Calculated properties

| Compound | Symmetry | System | Theory | Remark | Result | expt. |
|---|---|---|---|---|---|---|
| YAgTe2 | P-3m1 | - | HSE06 | - | lowest optical phonon at the zone centre (negative if imaginary) 43.03 cm⁻¹ | - |
| mullite-type LaMn$_{2}$O$_{5}$ | - | - | r2SCAN+U | - | distance to the next valence band of its spin 0.00 eV | - |
| rhombohedral Sc$_{3}$RhO$_{6}$ | No. 148 | interstitial Pd (Pd$_\text{i}$) | r2SCAN, against HSE06's band edges | - | defect's donor level, below the conduction-band bottom 2.05 eV; defect's deepest level, from the nearer band edge 1.80 eV | - |
| cubic TiRu$_{3}$C | No. 221 | - | r2SCAN | - | shear modulus 181 GPa; Young's modulus 449 GPa | - |
| YMnIr | Imma | - | r2SCAN | - | nearest neighbours (Mn–Mn) 2.57 Å; nearest neighbours (Mn–Ir) 2.67 Å; nearest neighbours (Y–Ir) 3.08 Å | - |
| rhombohedral PdPt$_{4}$Te$_{8}$ | No. 166 | - | r2SCAN+rVV10 | - | mean Bader charge (Pd) -0.13 e; mean Bader charge (Pt) -0.41 e; mean Bader charge (Te) 0.22 e | - |
| MgCoNi14 | Amm2 | - | r2SCAN + spin-orbit coupling | - | orbital moments (spins along c, Co) 0.078 μB | - |
| trigonal Be$_{2}$AlF$_{7}$ | No. 149 | - | r2SCAN | - | shear modulus 39 GPa; Young's modulus 95 GPa | - |
| monoclinic Pb$_{2}$(IO$_{3}$)(PO$_{4}$) | No. 14 | - | r2SCAN | - | distance to the next valence band 0.00 eV | - |
| orthorhombic Co$_{13}$Pd$_{4}$B$_{2}$ | No. 65 | double counting: fixed, bands: pbesol, kelvin: 600 | PBEsol+DMFT at 600 K with a fixed double counting | - | magnetic ions' share of the states at the poorer edge of the gap by DMFT, taken as 0 if there is no gap or a wide band sets it 0.00 %; mean lasting moment of the Co atoms by DMFT 1.26 μB | - |
| ZnCl2 | P42/nmc | - | r2SCAN+rVV10 | - | energy above hull 0.0 meV/atom; cohesive energy 2.86 eV/atom; density 3.20 g/cm³ | density = 3.09 g/cm³ (β, calculated from lattice parameters); ZnCl2 (phase not stated): cohesive energy = 2.67 eV per atom |
| tetragonal Ba$_{2}$InGe$_{2}$ | No. 127 | - | r2SCAN | - | unscreened plasma energy of free electrons 2.65 eV; least unscreened plasma energy over polarisations 2.13 eV; lowest plasmon 9.44 eV; plasmonic quality −ε1/ε2 at 633 nm 0.10; sunlight absorbed by an opaque piece 48 %; daylight through a 10 nm film 30 % | - |
| rhombohedral Y$_{3}$MgCu$_{8}$ | No. 160 | - | r2SCAN | - | volume 16 Å³/atom | - |
| tetragonal Ca$_{2}$AgF$_{6}$ | No. 136 | - | r2SCAN | - | Neel temperature 0.85 K; mean field temperature 12 K; Curie Weiss temperature -10 K; magnon bandwidth 6.2 meV; fastest magnon speed 5.2 km/s | - |
| tetragonal HfCuAs$_{2}$ | No. 129 | - | r2SCAN | - | wavelength (dip in reflectance) 410 nm; reflectance (dip in reflectance) 44 % | - |
| tetragonal WNi$_{14}$Al | No. 123 | - | r2SCAN | - | magnetisation 0.39 T | - |
| monoclinic C$_{16}$H$_{13}$BrOS | No. 9 | - | r2SCAN+rVV10 shifted to the HSE06 gap | - | theoretical onset above band gap 0.22 eV; onset of direct absorption at 10 per μm 2.89 eV; direct absorption at 589 nm 0.00 per μm; efficiency of an ideal solar cell 0.5 μm thick by direct absorption 8.2 % | - |
| Ni8AgAu | P2/m | - | r2SCAN+rVV10 | - | density of states within about 0.4 eV of the Fermi level 1.064 states/eV per atom; spin polarisation near the Fermi level -71.53 %; largest spin moment on one atom 0.826 μB; energy of mixing from Ni4Ag and Ni4Au in the R-3m structure -8.780 meV/atom | - |
| trigonal In$_{4}$Ga$_{2}$Se$_{5}$S | No. 156 | +2.4% strain applied along the [1$\bar{1}$00] axis | HSE06+D3 | - | theoretical smallest direct gap 1.161 eV; hole mass (harmonic mean over directions) 0.310 m_e; energy relative to the unstrained cell 2.649 meV/atom; uniaxial stress, positive in tension 1.498 GPa | - |
| Bi2O(PO4) | C2/c | - | r2SCAN | - | mean Bader basin volume (Bi) 24.4 Å³; mean Bader basin volume (P) 2.9 Å³; mean Bader basin volume (O) 16.4 Å³ | - |
| K2RuF2Cl4 | C2/m | neutral Ru interstitial, 36-atom cell | r2SCAN | - | net spin moment of the cell 10 μB; largest spin moment on one atom 1.809 μB | - |
| KH | Fm-3m | - | r2SCAN | - | lattice constant a 5.654 Å | a = 5.7 Å (B1) |
| monoclinic Hg$_{3}$ZrS$_{2}$Cl$_{6}$ | No. 14 | - | r2SCAN+rVV10 | - | bulk modulus 26 GPa | - |
| monoclinic Mg$_{2}$ZnS$_{3}$ | No. 9 | 600 K | r2SCAN | - | lattice thermal conductivity (a) 6.1 W/(m K); lattice thermal conductivity (b) 5.4 W/(m K); lattice thermal conductivity (c) 6.2 W/(m K) | - |
| tetragonal NbAgAu$_{2}$ | No. 123 | - | r2SCAN | - | electrons per atom (filled shells, Nb 4d) 4.3; band centre from the Fermi level (filled shells, Nb 4d) -2.39 eV; electrons per atom (filled shells, Ag 4d) 9.9; band centre from the Fermi level (filled shells, Ag 4d) -4.55 eV; electrons per atom (filled shells, Au 5d) 9.6; band centre from the Fermi level (filled shells, Au 5d) -4.99 eV | - |
| monoclinic Ca$_{2}$Pt$_{2}$AlSn$_{3}$ | No. 8 | - | r2SCAN | - | permittivity at 633 nm (ε1) 2.7; permittivity at 633 nm (ε2) 20 | - |
| tetragonal Sc$_{2}$Au$_{2}$CdCu | No. 139 | - | PET-MAD-S 1.6 (machine-learned potential) | - | lowest optical phonon at the zone centre (negative if imaginary) 32.35 cm⁻¹ | - |
| SnF$_{4}$ (001)/CsCl (100) | - | - | r2SCAN+rVV10 with HSE06 band edges | - | valence offset (film less substrate) -3.95 eV; conduction offset (film less substrate) -5.00 eV | - |
| Cs3ZnCl5 | I4/mcm | - | r2SCAN+rVV10 | - | energy above hull 0.0 meV/atom; cohesive energy 3.29 eV/atom; density 3.58 g/cm³ | - |
| monoclinic C$_{6}$H$_{5}$Cu$_{2}$N$_{5}$ | No. 14 | O dopant on a N site (ON), position 4e, fractional coordinates 0.29, 0.06, 0.78, with the crystal's decomposition phases as atomic reservoirs | r2SCAN+rVV10 with HSE06 band edges | further charges may be stable | formation energy with Fermi level in mid gap 1.43 eV | - |
| Pd4NiAuIn6 | I4/mmm | - | r2SCAN | - | density of states within about 0.4 eV of the Fermi level 0.295 states/eV per atom; shear modulus (Hill average) 28.77 GPa; Young's modulus (Hill average) 80.08 GPa; elastic constant C11 173.3 GPa; elastic constant C12 80.09 GPa; elastic constant C13 113.5 GPa | - |
| Ba2CdAsP | Cmc21 | - | r2SCAN+rVV10 | - | mean Bader basin volume (Ba) 29.2 Å³; mean Bader basin volume (Cd) 23.1 Å³; mean Bader basin volume (As) 37.2 Å³; mean Bader basin volume (P) 37.5 Å³ | - |